DFT results

Task: estimate the r2SCAN+rVV10 result for Y6C3Te2 (C2/m, #12) (remark: the magnetic order is undecided).
Answer: net magnetic moment μ 0.1 μB per atom

Task: estimate the hybrid DFT (HSE06) result for Cl incorporated on the O sublattice in LiCuCO3 (P2_1/c, #14) (at (0.14, -0.0, 0.32) on a 4e lattice site).
Answer: (+/−) defect level above the top of the valence band 0.94 eV and (+/−) defect level below the bottom of the conduction band 2.62 eV

Q: What does r2SCAN shifted to the HSE06 gap give for NaLiS (Pnma, #62)?
A: The refractive index extrapolated to infinite wavelength is 1.95, the optical permittivity ε_opt is 3.82, the n at 589 nm is 2.02, the optical birefringence (λ → ∞) is 0.018, the birefringence (λ = 589 nm) is 0.022 and the Abbe coefficient is 22.

Task: estimate the DFT (r2SCAN) result for LuBi(BO3)2 (R-3, #148).
Answer: mean atomic volume 12 Å³ per atom

Q: What does DFT (r2SCAN) give for AgMgSe2 (P4/mmm, #123)?
A: The wavelength of the dip in reflectivity is 460 nm and the reflectivity at the dip is 5 %.

Task: estimate the B3LYP result for ScAlN2 (Cm, #8).
Answer: computed electronic band gap 2.1 eV

Q: What does DFT (PBEsol) give for CaZn2P2 (P-3m1, #164) (+3% uniaxial deformation along [11-20])?
A: The elastic strain energy is 7.018 meV/atom and the uniaxial stress (tension positive) is 3.985 GPa.

Q: What does HSE06+SOC give for the interface of In0.5Al0.5As0.1875P0.8125 with In0.1875Al0.8125P0.875Sb0.125 grown on GaAs(001)?
A: The valence-band offset (In0.5Al0.5As0.1875P0.8125 minus In0.1875Al0.8125P0.875Sb0.125) is -0.109 eV, the computed energy gap of In0.5Al0.5As0.1875P0.8125 is 2.126 eV and the computed energy gap of In0.1875Al0.8125P0.875Sb0.125 is 1.794 eV.